We ran r²SCAN on Sc6MgIn (space group #123) and found that its Sc 3d electron count per atom (filled states) is 1.9, its occupied Sc 3d band center relative to the Fermi level is -0.89 eV, its In 5s electron count per atom (filled states) is 1.3, its occupied In 5s band center relative to the Fermi level is -5.80 eV, its In 5p electron count per atom (filled states) is 3.0 and its occupied In 5p band center relative to the Fermi level is -1.86 eV.

We ran SevenNet-0 (machine-learned potential) on BaAu2GaGe (space group #119) and found that its c44 is 18.09 GPa, its Voigt-Reuss-Hill Poisson ratio ν_VRH is 0.390, its polycrystalline longitudinal sound velocity is 3.022 km/s, its transverse sound velocity vt of the polycrystalline aggregate is 1.285 km/s and its Debye temperature (elastic) is 149.8 K.